Task: estimate the SevenNet-l3i5 (machine-learned potential) result for Au2 Sc1 Sr1 Zn2 (C2/m).
Answer: unit cell volume 267.3 Å³ and number of formula units Z 2

Task: estimate the revTPSS result for Li1 S1 Sc1 Te1 (Pmm2).
Answer: unit cell volume (4 atoms) 89.30 Å³